Calculated properties

compound, space group, case, functional, remark, result
InZn2Mg2NS4, No. 29, -, HSE06, -, electron complexity factor (HSE06) 1; HSE06 electron effective mass along the lightest direction 0.26 m_e; largest principal electron effective mass (HSE06) 1.35 m_e; min[E_CB2(k) − E_CB1(k)] for k near the CBM (HSE06) 1.74 eV; assured Fermi surface complexity factor for electrons from HSE06 1; assured electron density-of-states effective mass (HSE06) 0.40 m_e
AlPt9Hf2, No. 123, -, r2SCAN, -, CIE 1976 lightness 80; CIELAB a* 0.00; b* coordinate in CIELAB colour space -2; C* 2
Cr2MnNa3Se6, No. 12, -, r2SCAN, -, 3d-projected local density of states at the Fermi level per eV per manganese atom 0.73; 3d-projected local density of states at the Fermi level per eV per chromium atom 0.13; 4p-projected local density of states at the Fermi level per eV per selenium atom 0.36
MoHf2Si2, No. 127, (111) surface plane, r2SCAN, -, work function 4.29 eV
Fm-3m PbSe(111) on R-3m Bi2Se3(0001), -, -, r2SCAN+rVV10, -, work of interfacial separation 0.341 J/m^2; minimum atom–atom distance between film and substrate 3.39 Å
SnAg5, No. 155, -, r2SCAN, -, average volume per atom 18.2 Å^3/atom
SrP3, No. 12, 600 K, r2SCAN, -, a-axis κ_ph within one 100 nm crystallite 0.99 W/(m K); grain-interior phonon thermal conductivity parallel to b at 100 nm grain size 1.2 W/(m K); grain-interior phonon thermal conductivity parallel to c at 100 nm grain size 1.2 W/(m K)
Li2PmYS4, P2/m, -, r2SCAN shifted to the HSE06 gap, 4f levels left out, photon energy hν at the 1 per micron onset of direct absorption 3.64 eV; calculated excess of the optical onset over the energy gap 0.90 eV; photon energy hν at the 10 per micron onset of direct absorption 3.73 eV; optical absorption coefficient for vertical transitions at a wavelength of 589 nm 0.00 per μm; ideal PCE at 0.5 μm absorber thickness (direct transitions only) 1.2 %
Mg2LaHgP3, P63/mmc, -, CHGNet 0.3.0 (machine-learned potential), -, lowest zone-centre optic mode frequency (negative when imaginary) 20.96 cm⁻¹
Ir3NiSi2, No. 26, -, r2SCAN, -, 3d-projected local density of states at the Fermi level per eV per nickel atom 0.73; 5d-projected local density of states at the Fermi level per eV per iridium atom 0.65; 3p-projected local density of states at the Fermi level per eV per silicon atom 0.13
Re2ZnSr4O12, No. 166, holes, r2SCAN with spin–orbit coupling, -, thermopower at 900 K for a doping level of 1e+18 cm⁻³ 842 μV K⁻¹; thermopower at 900 K for a doping level of 1e+19 cm⁻³ 644 μV K⁻¹; thermopower at 900 K for a doping level of 1e+20 cm⁻³ 445 μV K⁻¹; thermopower at 900 K for a doping level of 1e+21 cm⁻³ 246 μV K⁻¹
ZnHgTe2, No. 115, -, r2SCAN+rVV10 and r2SCAN, -, strongest infrared line wavenumber 173 cm⁻¹; I_IR of the strongest band 192 km/mol; ΣI_IR 579 km/mol; max. polar LO freq. 186 cm⁻¹
La4RhAg, C2/c, -, r2SCAN, -, net magnetic moment μ 0.05 μB per atom
La3Co2Ga2, Immm, -, r2SCAN, -, La 5d PDOS per atom integrated over occupied states 2.2; centroid of the occupied La 5d PDOS (E_F = 0) -1.75 eV; La 4f PDOS per atom integrated over occupied states 0.2; centroid of the occupied La 4f PDOS (E_F = 0) -1.20 eV; Co 3d PDOS per atom integrated over occupied states 7.8; centroid of the occupied Co 3d PDOS (E_F = 0) -1.87 eV
Zr3Y4O12, No. 2, "(112) surface plane, outermost layer O, subsurface O and 4 O", r2SCAN, -, occupied surface-state energy referenced to the valence band top 0.31 eV; average surface stress (f_xx + f_yy)/2 (positive in tension) 2.9 N/m
Ir7Ru, No. 225, -, r2SCAN, -, a-axis lattice constant 7.688 Å; calculated density 21.14 g/cm3; mean nearest-neighbor separation 2.718 Å